DFT results

| Compound | Symmetry | Theory | Result |
|---|---|---|---|
| LuScS₂Br₂ | Pmm2 | r2SCAN+SOC | ΔSO 0.23 eV; valence-band spin-splitting energy 0.00 meV; conduction-band spin splitting 8 meV; SOC-induced spin-splitting parameter α (conduction band) 0.05 eV Å |
| SrLaSbTe | R3m | r2SCAN+SOC | ΔSO 0.62 eV; valence-band spin-splitting energy 0.00 meV; conduction-band spin splitting 0.00 meV; SOC-induced spin-splitting parameter α (conduction band) 0.24 eV Å |
| Fr₂RbIrF₆ (francium rubidium iridium fluoride) | Fm3̄m | r2SCAN+SOC | ΔSO 0.76 eV; valence-band spin-splitting energy 0.00 meV; valence-band spin-splitting coefficient α 0.00 eV Å; conduction-band spin splitting 0.00 meV; SOC-induced spin-splitting parameter α (conduction band) 0.00 eV Å |